LDA predicts that Ca2 Ir2 Ni1 (No. 71) has a volume of the unit cell (Z = 2) of 186.2 Å³. PBE+D3(BJ) gives Mo1 Re1 S4 (No. 187) a unit-cell volume of 102.2 Å³, a number of atoms in the cell of 6 and a volume per atom of 17.03 Å³. r2SCAN+rVV10 predicts that Br1 I1 N2 Sr4 (No. 166) has a cell volume (hexagonal axes, 24 atoms) of 608.4 Å³. r²SCAN predicts that Fe1 Nb1 Sc1 (No. 38) has a cell volume (24 atoms) of 418.6 Å³. PBE gives ErCr4Al8 (I4/mmm) a volume of the conventional unit cell of 400.7 Å³, a number of atoms in the cell of 26 and a volume per atom of 15.41 Å³. r²SCAN gives Fe3CoSi4 (R3) (remark: doubtful) a cell volume (hexagonal axes) of 259.3 Å³ and a number of formula units Z of 3. r2SCAN+D3(BJ) gives HP1-silicon disulfide (No. 14) a unit-cell volume (12 atoms) of 272.4 Å³ and a volume per atom of 22.70 Å³. r²SCAN gives Ge1 Ir1 Ti1 (No. 62) a unit cell volume (Z = 4) of 182.9 Å³. PBEsol predicts that Hf1 Rh5 (No. 65) has a conventional cell volume of 172.4 Å³ and a number of atoms in the cell of 12. MACE-MPA-0 (machine-learned potential) predicts that Al1 Cu5 (No. 65) has a volume of the unit cell (12 atoms) of 147.5 Å³ and a volume per atom of 12.29 Å³. r²SCAN predicts that Cd1 Te4 Zn3 (No. 121) has a unit cell volume of 481.8 Å³ and a number of atoms in the cell of 16. PBEsol gives Al1 Ga1 In2 Se6 (No. 146) a cell volume (hexagonal axes) of 692.5 Å³ and a number of formula units Z of 3. HSE06 predicts that vanadium monoxide (No. 194) has a unit cell volume of 39.32 Å³ and a number of formula units Z of 2. r²SCAN gives Cl1 F6 K1 (No. 148) (remark: doubtful: two programs disagree under PBEsol) a unit cell volume (hexagonal axes, 24 atoms) of 337.2 Å³. r2SCAN+rVV10 gives Cd1 O2 Tl2 (No. 166) a conventional cell volume (hexagonal axes) of 278.0 Å³, a number of formula units Z of 3 and a volume per atom of 18.53 Å³. r²SCAN gives Ga1 Pd2 Sn1 (No. 11) a unit-cell volume (Z = 2) of 141.6 Å³ and a volume per atom of 17.70 Å³. r²SCAN predicts that Ni3Rh2Ir2 (C2/m) has a cell volume V of 176.7 Å³ and a number of atoms in the cell of 14. r2SCAN+rVV10 gives Al (Fm-3m) a unit-cell volume (4 atoms) of 63.27 Å³. r²SCAN gives Sr4LaO(BO3)3 (Cm) a unit cell volume of 525.2 Å³ and a number of atoms in the cell of 36. MACE-MPA-0 (machine-learned potential) gives Ag3 Cu3 Sn2 (No. 25) a unit cell volume (8 atoms) of 136.5 Å³. PBEsol predicts that Al3 Ga5 Sb8 (No. 38) has a cell volume of 923.8 Å³ and a number of formula units Z of 2. SevenNet-0 (machine-learned potential) gives Mg1 Pb1 Se3 Sn1 (No. 44) a unit cell volume of 315.2 Å³ and a number of atoms in the cell of 12. r²SCAN predicts that Ac2 Hg1 Pd1 (No. 38) has a unit-cell volume (8 atoms) of 249.4 Å³. PBE+U predicts that Cd1 Cr1 F7 K2 (No. 74) has a volume of the unit cell of 728.2 Å³ and a number of formula units Z of 4. PBE predicts that Cd4 Te5 Zn1 (No. 44) has a unit cell volume (20 atoms) of 695.9 Å³. PBEsol predicts that Br6 Ca1 In2 Pb1 (No. 146) has a volume of the unit cell (hexagonal axes) of 1066 Å³ and a number of atoms in the cell of 30. r²SCAN gives Sc2Sn3TeO12 (Cmmm) a unit cell volume (Z = 2) of 431.3 Å³. WC gives AuCu3-type ScIn3 (No. 221) a unit cell volume (4 atoms) of 88.38 Å³. r2SCAN+SOC gives B1 In1 Ta1 Ti2 (No. 123) a unit cell volume (5 atoms) of 81.36 Å³. HSE06 predicts that In1 Li1 Mg1 O3 (No. 44) has a volume of the unit cell (Z = 2) of 122.6 Å³. PBE predicts that Nd1 Ni1 Sb1 (No. 194) has a unit cell volume (Z = 2) of 137.5 Å³. r²SCAN gives wolframite-type gallium niobate a unit cell volume (12 atoms) of 127.7 Å³.